Computed values

hexagonal Ti2NiZn3 intermetallic (P6/mmm)
functional: r2SCAN
μ_0M_s: 0.089 T
spin polarization at the Fermi level: 21 %

orthorhombic VNi3Pd2 intermetallic (Cmmm)
functional: r2SCAN
μ_0M_s: 0.005 T
spin polarization at the Fermi level: 25 %

ScFe2B2 (I4/mmm)
functional: r2SCAN
μ_0M_s: 0.77 T
spin polarization at the Fermi level: 32 %

GdPt2In (P63/mmc)
functional: r2SCAN
μ_0M_s: 1.03 T
spin polarization at the Fermi level: 12 %

monoclinic C16H12CoN2O6 (P2_1/c)
functional: r2SCAN+rVV10
μ_0M_s: 0.097 T

rhombohedral Ni2FePdO6 (nickel iron palladium oxide) (R3)
functional: r2SCAN+U
μ_0M_s: 0.23 T
spin polarization at the Fermi level: -100 %

Li3Ce3PuSe8 (R-3m)
functional: r2SCAN+rVV10
μ_0M_s: 0.21 T
spin polarization at the Fermi level: 100 %

orthorhombic Y5In2Te2 (yttrium indium telluride) (Cmce)
functional: r2SCAN+rVV10
μ_0M_s: 0.14 T
spin polarization at the Fermi level: 92 %